First-principles data

Calculations on Cs4Ag3SrF12 in No. 229 with r2SCAN meta-GGA yield a magnetisation of 0.095 T and a spin polarisation at Fermi level of -88 %. With r2SCAN meta-GGA, we obtain for Cu2MnGeTe2S2 in No. 5 a shear modulus of 25.1 GPa, a Young's modulus of 66.4 GPa, a Poisson ratio of 0.32, a density of 5.16 g/cm³, a hydrostatic bulk modulus of 62.4 GPa and a universal anisotropy index of 0.83.